crystal & symmetry & method & remark & ratio of bulk modulus to shear modulus & compressional wave velocity [km/s] & transverse sound velocity [km/s] & Debye-averaged speed of sound [km/s] & Debye temperature [K] & κ$_{ph}$,min [W/m-K] \\
\hline
chi-phase Re$_{24}$Sc$_{5}$ & - & r2SCAN & metallic, and in good metals electrons carry most of the heat & 2.61 & 5.15 & 2.60 & 2.91 & 346 & 0.92 \\
IrCaGeSi$_{2}$ & #107 & r2SCAN & metallic, and in good metals electrons carry most of the heat & 2.80 & 4.97 & 2.44 & 2.74 & 312 & 0.80 \\
MgGa8Al2 & P-1 & r2SCAN & metallic, and in good metals electrons carry most of the heat & 4.42 & 3.68 & 1.53 & 1.73 & 199 & 0.56 \\
Rh2O3 & Pbcn & r2SCAN & - & 2.13 & 7.18 & 3.86 & 4.31 & 592 & 1.8 \\
Mo$_{4}$W$_{2}$NbTa$_{2}$ & #12 & r2SCAN & metallic, and in good metals electrons carry most of the heat & 2.26 & 5.48 & 2.89 & 3.23 & 379 & 0.97 \\
Ba$_{3}$Te$_{2}$O$_{9}$ & #194 & r2SCAN & - & 2.11 & 4.44 & 2.39 & 2.67 & 320 & 0.83 \\
L12 Pd3Sn & Pm-3m & r2SCAN & metallic, and in good metals electrons carry most of the heat & 2.71 & 4.69 & 2.33 & 2.62 & 309 & 0.82 \\
InMnTl$_{2}$O$_{6}$ & #1 & r2SCAN & - & 2.55 & 4.87 & 2.47 & 2.77 & 354 & 1.0 \\
PtMgSi$_{2}$ & #11 & r2SCAN & metallic, and in good metals electrons carry most of the heat & 2.87 & 5.04 & 2.46 & 2.76 & 322 & 0.85 \\
FePSe & #14 & r2SCAN & - & 1.17 & 7.06 & 4.46 & 4.91 & 599 & 1.5 \\
Sn$_{4}$As$_{3}$Se & #12 & r²SCAN+rVV10 & metallic, and in good metals electrons carry most of the heat & 2.40 & 4.02 & 2.08 & 2.33 & 240 & 0.54 \\
ZnY$_{2}$O$_{4}$ & #12 & r2SCAN & - & 2.18 & 6.35 & 3.39 & 3.78 & 467 & 1.3 \\